First-principles data

Q: What does DFT-PBEsol give for RbK2InCl4 (space group P2/m) (-1.5% biaxial strain in the (001) plane) (remark: without LO-TO splitting)?
A: The maximum zone-center phonon frequency (no LO-TO splitting) is 151 1/cm.

Q: What does r2SCAN+rVV10 give for Bi2Te3 (0001)/TiO2 (100) (P42/mnm)?
A: The work of separation is 0.20 J m⁻², the shortest interatomic distance across the interface is 3.16 Å and the potential step due to the interface dipole is -0.28 eV.

Task: estimate the r2SCAN+rVV10 result for Tl3La2DyTe6 (space group C2/m, No. 12).
Answer: E_form -1.3 eV atom⁻¹

Task: estimate the hybrid DFT (HSE06) result for KNiPuF6 (space group P312, No. 149).
Answer: calculated bandgap energy 3.8 eV

Task: estimate the DFT (r2SCAN) result for K3PaF8 (space group I4/mmm, No. 139).
Answer: second-order elastic constant C11 58.0 GPa, second-order elastic constant C12 27.1 GPa, second-order elastic constant C13 24.6 GPa, second-order elastic constant C33 64.6 GPa, second-order elastic constant C44 20.0 GPa and second-order elastic constant C66 21.1 GPa

Q: What does BEEF-vdW give for SrIrFeGe2 (space group I-4m2, No. 119)?
A: The density of states N(E) averaged over approximately EF ± 0.4 eV is 0.699 states/eV per atom, the spin polarization around the Fermi energy is -40.64 % and the highest spin magnetic moment among all atomic sites is 1.161 μ_B.

Q: What does DFT (r2SCAN) give for SnZnS2 (space group P3m1, No. 156) (remark: without LO-TO splitting)?
A: The maximum zone-center phonon frequency (no LO-TO splitting) is 318 1/cm.

Q: What does r2SCAN+rVV10 give for CsHgTaCl6 (space group P312, No. 149)?
A: The ⟨V_Bader⟩(Cs) is 39.3 Å^3, the ⟨V_Bader⟩(Hg) is 41.7 Å^3, the ⟨V_Bader⟩(Ta) is 10.9 Å^3 and the ⟨V_Bader⟩(Cl) is 31.7 Å^3.